Simulation summary

Sb$_{2}$Te$_{2}$S [R$\bar{3}$m, #166] by r²SCAN+rVV10 => heat capacity at constant volume (50 K) 65.0 J/(mol K), heat capacity at constant volume (100 K) 101.5 J/(mol K), heat capacity at constant volume (200 K) 118.0 J/(mol K), heat capacity at constant volume (298 K) 121.5 J/(mol K), heat capacity at constant volume (600 K) 124.0 J/(mol K), heat capacity at constant volume (1000 K) 124.5 J/(mol K)
MnVSbO6 [Pbcn] by r²SCAN+U => heat capacity at constant volume (50 K) 16.2 J/(mol K), heat capacity at constant volume (100 K) 59.4 J/(mol K), heat capacity at constant volume (200 K) 126.0 J/(mol K), heat capacity at constant volume (298 K) 163.8 J/(mol K), heat capacity at constant volume (600 K) 205.2 J/(mol K), heat capacity at constant volume (1000 K) 216.9 J/(mol K)
Ta$_{5}$N$_{6}$ [P6$_{3}$/mcm, #193] by DFT-r2SCAN => heat capacity at constant volume (50 K) 37 J/(mol K), heat capacity at constant volume (100 K) 89 J/(mol K), heat capacity at constant volume (200 K) 157 J/(mol K), heat capacity at constant volume (298 K) 202 J/(mol K), heat capacity at constant volume (600 K) 252 J/(mol K), heat capacity at constant volume (1000 K) 266 J/(mol K)
BaNd2In2O7 [P42/mnm] by DFT-r2SCAN => heat capacity at constant volume (50 K) 55 J/(mol K), heat capacity at constant volume (100 K) 131 J/(mol K), heat capacity at constant volume (200 K) 215 J/(mol K), heat capacity at constant volume (298 K) 252 J/(mol K), heat capacity at constant volume (600 K) 286 J/(mol K), heat capacity at constant volume (1000 K) 294 J/(mol K)
Ba$_{2}$Pt [R$\bar{3}$m, #166] by r²SCAN+rVV10 => heat capacity at constant volume (50 K) 53.1 J/(mol K), heat capacity at constant volume (100 K) 68.1 J/(mol K), heat capacity at constant volume (200 K) 73.2 J/(mol K), heat capacity at constant volume (298 K) 74.1 J/(mol K), heat capacity at constant volume (600 K) 74.7 J/(mol K), heat capacity at constant volume (1000 K) 74.7 J/(mol K)
beta-NaAlO$_{2}$ by DFT-r2SCAN => heat capacity at constant volume (50 K) 8.4 J/(mol K), heat capacity at constant volume (100 K) 28.0 J/(mol K), heat capacity at constant volume (200 K) 55.6 J/(mol K), heat capacity at constant volume (298 K) 71.6 J/(mol K), heat capacity at constant volume (600 K) 90.4 J/(mol K), heat capacity at constant volume (1000 K) 96.0 J/(mol K); vs observed: heat capacity = 73.3 J/(mol K) (298 K)
Cu3MnSe2S2 [C2] by DFT-r2SCAN => heat capacity at constant volume (50 K) 66.4 J/(mol K), heat capacity at constant volume (100 K) 124.0 J/(mol K), heat capacity at constant volume (200 K) 172.0 J/(mol K), heat capacity at constant volume (298 K) 185.6 J/(mol K), heat capacity at constant volume (600 K) 196.0 J/(mol K), heat capacity at constant volume (1000 K) 198.4 J/(mol K)
Y$_{2}$TiVO$_{6}$ [P2$_{1}$/c, #14] by r²SCAN+U => heat capacity at constant volume (50 K) 23 J/(mol K), heat capacity at constant volume (100 K) 72 J/(mol K), heat capacity at constant volume (200 K) 153 J/(mol K), heat capacity at constant volume (298 K) 195 J/(mol K), heat capacity at constant volume (600 K) 233 J/(mol K), heat capacity at constant volume (1000 K) 243 J/(mol K)
Na$_{2}$Cr$_{2}$O$_{7}$ [P$\bar{1}$, #2] by DFT-r2SCAN => heat capacity at constant volume (50 K) 56 J/(mol K), heat capacity at constant volume (100 K) 112 J/(mol K), heat capacity at constant volume (200 K) 172 J/(mol K), heat capacity at constant volume (298 K) 204 J/(mol K), heat capacity at constant volume (600 K) 248 J/(mol K), heat capacity at constant volume (1000 K) 263 J/(mol K)
La(SO$_{4}$)Cl [P2$_{1}$/c, #14] by DFT-r2SCAN => heat capacity at constant volume (50 K) 30.8 J/(mol K), heat capacity at constant volume (100 K) 68.6 J/(mol K), heat capacity at constant volume (200 K) 103.6 J/(mol K), heat capacity at constant volume (298 K) 123.9 J/(mol K), heat capacity at constant volume (600 K) 154.0 J/(mol K), heat capacity at constant volume (1000 K) 165.9 J/(mol K)
Mg$_{2}$GeI$_{6}$ [P$\bar{3}$1m, #162] by r²SCAN+rVV10 => heat capacity at constant volume (50 K) 121.5 J/(mol K), heat capacity at constant volume (100 K) 181.8 J/(mol K), heat capacity at constant volume (200 K) 211.5 J/(mol K), heat capacity at constant volume (298 K) 218.7 J/(mol K), heat capacity at constant volume (600 K) 223.2 J/(mol K), heat capacity at constant volume (1000 K) 224.1 J/(mol K)
La$_{2}$MnN$_{3}$ [Immm, #71] by DFT-r2SCAN => heat capacity at constant volume (50 K) 23.4 J/(mol K), heat capacity at constant volume (100 K) 62.4 J/(mol K), heat capacity at constant volume (200 K) 107.4 J/(mol K), heat capacity at constant volume (298 K) 126.6 J/(mol K), heat capacity at constant volume (600 K) 142.8 J/(mol K), heat capacity at constant volume (1000 K) 147.0 J/(mol K)
BaErAgSe$_{3}$ [Cmcm, #63] by r²SCAN+rVV10 => heat capacity at constant volume (50 K) 71.4 J/(mol K), heat capacity at constant volume (100 K) 118.2 J/(mol K), heat capacity at constant volume (200 K) 140.4 J/(mol K), heat capacity at constant volume (298 K) 145.2 J/(mol K), heat capacity at constant volume (600 K) 148.8 J/(mol K), heat capacity at constant volume (1000 K) 149.4 J/(mol K)
Li$_{3}$(TeO$_{3}$)(OH) [P2$_{1}$/m, #11] by r²SCAN+rVV10 => heat capacity at constant volume (50 K) 22.5 J/(mol K), heat capacity at constant volume (100 K) 57.6 J/(mol K), heat capacity at constant volume (200 K) 119.7 J/(mol K), heat capacity at constant volume (298 K) 157.5 J/(mol K), heat capacity at constant volume (600 K) 197.1 J/(mol K), heat capacity at constant volume (1000 K) 209.7 J/(mol K)
CsHSeO$_{4}$ [P2$_{1}$/c, #14] by DFT-r2SCAN => heat capacity at constant volume (50 K) 50.4 J/(mol K), heat capacity at constant volume (100 K) 72.8 J/(mol K), heat capacity at constant volume (200 K) 100.1 J/(mol K), heat capacity at constant volume (298 K) 119.0 J/(mol K), heat capacity at constant volume (600 K) 147.7 J/(mol K), heat capacity at constant volume (1000 K) 161.0 J/(mol K)
Zr$_{3}$O$_{3}$N$_{2}$ [Cm, #8] by DFT-r2SCAN => heat capacity at constant volume (50 K) 16.8 J/(mol K), heat capacity at constant volume (100 K) 56.0 J/(mol K), heat capacity at constant volume (200 K) 116.8 J/(mol K), heat capacity at constant volume (298 K) 149.6 J/(mol K), heat capacity at constant volume (600 K) 184.0 J/(mol K), heat capacity at constant volume (1000 K) 193.6 J/(mol K)
Ca$_{2}$Zn$_{2}$As$_{3}$ [C2/m, #12] by DFT-r2SCAN => heat capacity at constant volume (50 K) 55.3 J/(mol K), heat capacity at constant volume (100 K) 119.0 J/(mol K), heat capacity at constant volume (200 K) 156.8 J/(mol K), heat capacity at constant volume (298 K) 166.6 J/(mol K), heat capacity at constant volume (600 K) 172.2 J/(mol K), heat capacity at constant volume (1000 K) 173.6 J/(mol K)
rhombohedral Ca3SiO5 [R3m] by DFT-r2SCAN => heat capacity at constant volume (50 K) 19.8 J/(mol K), heat capacity at constant volume (100 K) 69.3 J/(mol K), heat capacity at constant volume (200 K) 135.0 J/(mol K), heat capacity at constant volume (298 K) 168.3 J/(mol K), heat capacity at constant volume (600 K) 205.2 J/(mol K), heat capacity at constant volume (1000 K) 216.9 J/(mol K); vs observed: heat capacity = 41.01 cal/(mol K) (hatrurite, 298 K)
Co4Ni [I4/m] by DFT-r2SCAN => heat capacity at constant volume (50 K) 19.5 J/(mol K), heat capacity at constant volume (100 K) 66.5 J/(mol K), heat capacity at constant volume (200 K) 105.0 J/(mol K), heat capacity at constant volume (298 K) 115.0 J/(mol K), heat capacity at constant volume (600 K) 122.0 J/(mol K), heat capacity at constant volume (1000 K) 124.0 J/(mol K)
Tl2CdGeTe4 [I-42m] by r²SCAN+rVV10 => heat capacity at constant volume (50 K) 126.4 J/(mol K), heat capacity at constant volume (100 K) 169.6 J/(mol K), heat capacity at constant volume (200 K) 190.4 J/(mol K), heat capacity at constant volume (298 K) 195.2 J/(mol K), heat capacity at constant volume (600 K) 198.4 J/(mol K), heat capacity at constant volume (1000 K) 199.2 J/(mol K)
Ba2Cd2O2TeSe [P3m1] by r²SCAN+rVV10 => heat capacity at constant volume (50 K) 81.6 J/(mol K), heat capacity at constant volume (100 K) 134.4 J/(mol K), heat capacity at constant volume (200 K) 173.6 J/(mol K), heat capacity at constant volume (298 K) 186.4 J/(mol K), heat capacity at constant volume (600 K) 196.0 J/(mol K), heat capacity at constant volume (1000 K) 198.4 J/(mol K)
Rb$_{3}$W$_{2}$Cl$_{9}$ [P6$_{3}$/mmc, #194] by r²SCAN+U+rVV10 => heat capacity at constant volume (50 K) 151 J/(mol K), heat capacity at constant volume (100 K) 244 J/(mol K), heat capacity at constant volume (200 K) 311 J/(mol K), heat capacity at constant volume (298 K) 330 J/(mol K), heat capacity at constant volume (600 K) 344 J/(mol K), heat capacity at constant volume (1000 K) 347 J/(mol K)
Bi2Sb2S3 [R-3m] by r²SCAN+rVV10 => heat capacity at constant volume (50 K) 74.9 J/(mol K), heat capacity at constant volume (100 K) 127.4 J/(mol K), heat capacity at constant volume (200 K) 159.6 J/(mol K), heat capacity at constant volume (298 K) 167.3 J/(mol K), heat capacity at constant volume (600 K) 172.9 J/(mol K), heat capacity at constant volume (1000 K) 173.6 J/(mol K)
melilite-type Sm$_{2}$Be$_{2}$GeO$_{7}$ by DFT-r2SCAN => heat capacity at constant volume (50 K) 26 J/(mol K), heat capacity at constant volume (100 K) 77 J/(mol K), heat capacity at constant volume (200 K) 156 J/(mol K), heat capacity at constant volume (298 K) 206 J/(mol K), heat capacity at constant volume (600 K) 268 J/(mol K), heat capacity at constant volume (1000 K) 287 J/(mol K)